Crystal  Space group  Functional  Result
MnCo₂FeN  P4/mmm  PBEsol  unit-cell volume 50.12 Å³; number of atoms in the cell 5
BaAg₂PtSi  I4mm  optB86b-vdW  unit-cell volume (10 atoms) 217.3 Å³